First-principles data

Crystal & Symmetry & Case & Functional & Result \\
\hline
CsTaB2O6 & Pmn21 & (100) surface, ending in O over O and B & r2SCAN meta-GGA & outward shift δz of outer O atoms with respect to mid-slab -0.10 Å \\
(110)-oriented Mo surface & - & outermost layer Mo, subsurface Mo & r2SCAN meta-GGA & outward shift δz of outer Mo atoms with respect to mid-slab -0.09 Å \\
(001)-oriented SrIrIn₂ surface & Cmcm & outermost layer In, subsurface SrIr & r2SCAN meta-GGA & outward shift δz of outer In atoms with respect to mid-slab -0.07 Å \\
LuCoC2 & Amm2 & (100) surface, ending in half a plane of Lu over CoC2 & r2SCAN meta-GGA & outward shift δz of outer Lu atoms with respect to mid-slab -0.32 Å \\